Simulation summary

r2SCAN gives Zr2Fe3Si (P63/mmc) a DOS at the Fermi level of 0.43 per eV per atom.
r2SCAN gives EuCo₂Si₂ (I4/mmm, #139) a DOS at the Fermi level of 0.68 per eV per atom.
r2SCAN predicts that LaMgAu₄Sn₂ (R3̄m, #166) has a DOS at the Fermi level of 0.32 per eV per atom.
r2SCAN gives CaZnIn₂ (Cmcm, #63) a DOS at the Fermi level of 0.32 per eV per atom.
r2SCAN gives Pd₅AgSb (P4/mmm, #123) a DOS at the Fermi level of 0.40 per eV per atom.
r2SCAN predicts that Sc₁₀C₃Sb₄ (I4/mmm, #139) has a DOS at the Fermi level of 0.71 per eV per atom.
r2SCAN predicts that MnRh₅S (P4/mmm, #123) has a DOS at the Fermi level of 0.77 per eV per atom.
r2SCAN predicts that RhPd₂Al₃ (P4/mmm, #123) has a DOS at the Fermi level of 0.30 per eV per atom.
r2SCAN gives La12Ni6Au (Im-3) a DOS at the Fermi level of 0.82 per eV per atom.
r2SCAN predicts that Pd2ZnSi2 (C2/m) has a DOS at the Fermi level of 0.29 per eV per atom.
r2SCAN+rVV10 predicts that 2H-NbSe₂ has a DOS at the Fermi level of 0.28 per eV per atom.
r2SCAN gives Pt2CuSn (Pmmn) a DOS at the Fermi level of 0.29 per eV per atom.
r2SCAN predicts that MoCo₂Zn (P4/mmm, #123) has a DOS at the Fermi level of 0.47 per eV per atom.
r2SCAN gives PdCuAuIn (F4̄3m, #216) a DOS at the Fermi level of 0.32 per eV per atom.
r2SCAN gives Ca₃Ga₂Ge₂ (C2/m, #12) a DOS at the Fermi level of 0.29 per eV per atom.
r2SCAN gives Mg₆In₅Sn (Cmmm, #65) a DOS at the Fermi level of 0.33 per eV per atom.
r2SCAN predicts that Ba₅ZnIn₄ (P4/mmm, #123) has a DOS at the Fermi level of 0.77 per eV per atom.
r2SCAN predicts that V3W13 (Amm2) has a DOS at the Fermi level of 0.36 per eV per atom.
r2SCAN predicts that CuGe₁₃Si₁₇P (Pm, #6) has a DOS at the Fermi level of 0.072 per eV per atom.
r2SCAN predicts that La₂Mg₄IrAg (Amm2, #38) has a DOS at the Fermi level of 0.50 per eV per atom.
r2SCAN predicts that LaPd₂In (Pmma, #51) has a DOS at the Fermi level of 0.39 per eV per atom.
r2SCAN+rVV10 predicts that Hg₄CdTe₅ (P3m1, #156) has a DOS at the Fermi level of 0.004 per eV per atom.
r2SCAN predicts that Sc₁₂Fe₆Sb (Im3̄, #204) has a DOS at the Fermi level of 0.93 per eV per atom.
r2SCAN predicts that Sr₂Ag₃Ga (Pmm2, #25) has a DOS at the Fermi level of 0.70 per eV per atom.
r2SCAN+rVV10 predicts that Pd₂AuTe₄ (C2/m, #12) has a DOS at the Fermi level of 0.52 per eV per atom.
r2SCAN predicts that BaNiCuSi (P6̄m2, #187) has a DOS at the Fermi level of 0.54 per eV per atom.
r2SCAN predicts that La4Ni3Ge (Pmm2) has a DOS at the Fermi level of 0.77 per eV per atom.
r2SCAN predicts that Zr8Co2Pd (C2/m) has a DOS at the Fermi level of 0.82 per eV per atom.
r2SCAN gives MgAg2In2 (P-3m1) a DOS at the Fermi level of 0.20 per eV per atom.
r2SCAN predicts that TiIrGe (Ima2, #46) has a DOS at the Fermi level of 0.67 per eV per atom.
r2SCAN gives NiAsTe (P2₁/c, #14) a DOS at the Fermi level of 0.57 per eV per atom.
r2SCAN+rVV10 gives Y₈Ge₃CTe₄ (R3̄m, #166) a DOS at the Fermi level of 0.078 per eV per atom.